Computed values

r²SCAN run on NbVAl2 (No. 139) finished: unit cell volume = 123.4 Å³, number of formula units Z = 2